Calculated properties

cadmium metagermanate (CdGeO$_{3}$) [C2/c] | HSE | theoretical band-gap energy: 3.32 eV